DFT-r2SCAN run on TbDyAg2S4 (space group Cmm2) finished: volume = 22 Å³ per atom
DFT-r2SCAN run on MnCo2ZnC (space group P4/mmm) finished: field gradient Vzz (Mn) = -9.43 ×10²¹ V/m², field gradient's asymmetry (Mn) = 0.00, quadrupole coupling size (Mn) = 75.2 MHz, highest NQR line (Mn) = 22.6 MHz, field gradient Vzz (Co) = -7.99 ×10²¹ V/m², field gradient's asymmetry (Co) = 0.28
DFT-r2SCAN run on La2Ag2Al (space group C2/m) finished: elastic constant (C11) = 74.8 GPa, elastic constant (C12) = 48.0 GPa, elastic constant (C13) = 43.5 GPa, elastic constant (C22) = 87.6 GPa, elastic constant (C23) = 37.8 GPa, elastic constant (C33) = 69.2 GPa
r²SCAN+rVV10 with HSE06 band edges run on hexagonal WSe₂(0001)/monoclinic SrAl₄O₇(110) finished: valence offset (film less substrate) = 1.50 eV, conduction offset (film less substrate) = -2.68 eV
r²SCAN+U shifted to the HSE06 gap run on tetragonal Rb₂FeIF₆ (space group I4/mmm, no. 139) finished: refractive index at long wavelengths = 1.57, electronic permittivity = 2.48, refractive index at 589 nm = 1.60, birefringence at long wavelengths = 0.140, birefringence at 589 nm = 0.161, Abbe number = 25
DFT-r2SCAN run on triclinic PdAgAu₄ (space group P1̄, no. 2) finished: field gradient Vzz (Pd) = -1.40 ×10²¹ V/m², field gradient's asymmetry (Pd) = 0.35, quadrupole coupling size (Pd) = 22.4 MHz, highest NQR line (Pd) = 6.56 MHz, field gradient Vzz (Ag) = 2.17 ×10²¹ V/m², field gradient's asymmetry (Ag) = 0.27
DFT-HSE06 run on hexagonal Ba₂LiAuAs₂ (space group P6̄m2, no. 187), +2% biaxial strain in the (10-10) plane finished: volume = 28 Å³ per atom
r²SCAN+U and HSE06 run on gillespite-type BaCrSi₄O₁₀ finished: static dielectric constant = 6
DFT-PBEsol run on Zr3Sn (space group Pmmn) finished: calculated band gap = 0.0 eV [experiment: Zr3Sn (A15, Pm-3n): band gap = 0 eV (a metal, no gap)]
DFT (LDA) run on LaYCN2O2 (space group P3m1), at 15 GPa finished: volume = 13 Å³ per atom
r²SCAN+rVV10 run on trigonal NaTbSnCl₆ (space group P3̄1c, no. 163) finished: volume = 28 Å³ per atom
DFT-r2SCAN run on LuCrOS2 (space group C2/m) finished: other spins edge below the valence band top = 0.04 eV, other spins edge above the conduction band bottom = 0.06 eV
DFT-r2SCAN run on tetragonal Ra₄PbO₅ (space group I4, no. 79) finished: electron density of states mass = 1.4 m_e, effective density of conduction states at 300 K = 3.9e+19 per cm³, distance to the next conduction band = 0.32 eV, hole mass = 2.9 m_e, hole density of states mass = 7.6 m_e, effective density of valence states at 300 K = 5.2e+20 per cm³
r²SCAN shifted to the HSE06 gap run on orthorhombic HoCuS₂ (space group Pnma, no. 62) finished: refractive index at long wavelengths = 2.59, electronic permittivity = 6.68, refractive index at 589 nm = 2.79, birefringence at long wavelengths = 0.120, birefringence at 589 nm = 0.182, onset of direct absorption at 1 per μm = 2.94 eV
r²SCAN + spin-orbit coupling run on Mg2Cd3Se5 (space group I-4m2), electrons finished: Seebeck coefficient at 300 K (doping 1e+18 per cm³) = -261 μV/K, Seebeck coefficient at 300 K (doping 1e+19 per cm³) = -98 μV/K, Seebeck coefficient at 300 K (doping 1e+20 per cm³) = -26 μV/K
r²SCAN+D3(BJ) run on monoclinic ordered Sn₀.₅Ge₀.₅Se₂ (space group P2₁/m, no. 11), 2D sheet, 1 layer finished: cleavage energy = 0.3 J/m²
r²SCAN + spin-orbit coupling run on hexagonal SrAs₂O₆ (space group P6₃/mcm, no. 193), electron transport finished: highest power factor over relaxation time (300 K) = 2.8 ×10¹⁰ W/(m K² s), highest power factor over relaxation time (600 K) = 7.9 ×10¹⁰ W/(m K² s), highest power factor over relaxation time (900 K) = 14 ×10¹⁰ W/(m K² s)
DFT-r2SCAN run on Y4MgRu2Zn (space group R-3m) finished: elastic constant (C11) = 123 GPa, elastic constant (C12) = 65.7 GPa, elastic constant (C13) = 65.8 GPa, elastic constant (C33) = 121 GPa, elastic constant (C44) = 29.3 GPa, elastic constant (C14) = -0.3 GPa
PET-OMat-S+D3(BJ) (machine-learned potential) run on Bi3Sb3Se4S2Te3 (space group P1) finished: volume = 28 Å³ per atom
DFT-PBEsol run on monoclinic SrPb₂Br₅Cl (space group Cm, no. 8), on the lattice of CaPb2Br5Cl (remark: without LO-TO splitting) finished: highest zone-center phonon frequency = 203 cm⁻¹
DFT-r2SCAN run on tetragonal HfZrTiAl (space group I4̄m2, no. 119) finished: net magnetic moment = 0.0 μB per atom
HSE06 + spin-orbit coupling run on BaGaSnH (space group P3m1), electrons finished: Seebeck coefficient at 600 K (doping 1e+18 per cm³) = -555 μV/K, Seebeck coefficient at 600 K (doping 1e+19 per cm³) = -364 μV/K, Seebeck coefficient at 600 K (doping 1e+20 per cm³) = -194 μV/K, Seebeck coefficient at 600 K (doping 1e+21 per cm³) = -68 μV/K
DFT-r2SCAN run on film of Zr₂Ga on GaN(101̄0) finished: interface energy = -0.31 J/m²
r²SCAN+rVV10 with HSE06 band edges run on tetragonal Ba₂Nb₅O₉(001)/rhombohedral Cs₂O(0001) contact (remark: this method failed a lab check: a barrier's change between two metals on one substrate) finished: electron barrier = 1.65 eV, hole barrier = 0.613 eV
DFT-r2SCAN run on tetragonal Ni₅InSe (space group P4/mmm, no. 123) (remark: metallic, and in good metals electrons carry most of the heat) finished: bulk over shear modulus = 3.28, longitudinal sound speed = 5.08 km/s, transverse sound speed = 2.37 km/s, mean sound speed = 2.66 km/s, Debye temperature = 338 K, minimum lattice thermal conductivity = 0.99 W/(m K)
PET-OMat-S (machine-learned potential) run on Mg2N2S (space group C2/m) finished: volume = 14 Å³ per atom
DFT-r2SCAN run on Sc4Rh2PdCu (space group R-3m) finished: volume = 17 Å³ per atom
DFT-r2SCAN run on orthorhombic Y₃RhPd₂InSn₂ (space group Amm2, no. 38) finished: elastic constant (C11) = 119 GPa, elastic constant (C12) = 89.0 GPa, elastic constant (C13) = 89.7 GPa, elastic constant (C22) = 166 GPa, elastic constant (C23) = 65.6 GPa, elastic constant (C33) = 169 GPa
r²SCAN+rVV10 run on K2SnI2Br2 (space group C2/m) finished: energy above hull = 49 meV/atom, cohesive energy = 2.90 eV/atom, density = 3.68 g/cm³, formation energy with spin-orbit coupling = -1.295 eV/atom
optB88-vdW run on orthorhombic BaAu₃In₃ (space group Pmmn, no. 59) finished: density of states within about 0.4 eV of the Fermi level = 0.406 states/eV per atom
DFT-r2SCAN run on SrCaAl4O8 (space group F-43m) finished: calculated smallest direct gap = 4.758 eV
r²SCAN+D3(BJ) run on Sn3S4Se2 (space group C2/m), -4.5% uniaxial strain along [010] finished: energy relative to the unstrained cell = 20.08 meV/atom, uniaxial stress, positive in tension = -6.139 GPa